Simulation summary

Within DFT-PBEsol, the cobalt nickel germanide CoNi₂Ge₄ [R3̄m] is found to have a conventional cell volume (hexagonal axes, 21 atoms) of 297.3 Å³.

the nickel cobalt iron oxide NiCoFeO₄ [Imma] was studied in r2SCAN+U, where its volume of the unit cell (28 atoms) equals 275.5 Å³.

Within MACE-MPA-0 (machine-learned potential), intermetallic Pt₂NiCuAl₄ [P4mm] is found to have a conventional cell volume (8 atoms) of 108.0 Å³.

the niobium chromium aluminum boride Nb₃CrAl₂B₂ [P3m1] was studied in HISS, where its cell volume V equals 111.8 Å³ and its number of formula units Z equals 1.

intermetallic WNi₄ [R3̄m] was studied in AM05, where its volume of the unit cell (hexagonal axes) equals 175.9 Å³, its number of atoms in the cell equals 15 and its volume per atom equals 11.73 Å³.

Within DFT-r2SCAN, Li2MgNpS4 [P2/m] is found to have a unit cell volume of 154.6 Å³ and a number of formula units Z of 1.

Sc3Zr [P4/mmm] was studied in DFT-PBEsol, where its unit cell volume equals 92.35 Å³ and its number of formula units Z equals 1.

RaPH [R3m] was studied in DFT-r2SCAN, where its unit cell volume (hexagonal axes, Z = 3) equals 245.1 Å³ and its volume per atom equals 27.24 Å³.

Li3SbTe4 [I-42m] was studied in DFT-r2SCAN, where its volume of the conventional unit cell (16 atoms) equals 518.9 Å³ and its volume per atom equals 32.43 Å³.

Within HSE06+D3, CrC₆O₆ [Pnma] (remark: D3 may have made this false) is found to have a volume of the conventional unit cell of 785.2 Å³ and a number of atoms in the cell of 52.

Within PET-OMAD-S (machine-learned potential), intermetallic Li₃ScPd₄ [Im3̄m] is found to have a unit cell volume (Z = 2) of 223.8 Å³.

Within DFT-r2SCAN, Lu3S4 [Cmmm] is found to have a unit-cell volume of 309.3 Å³ and a number of formula units Z of 2.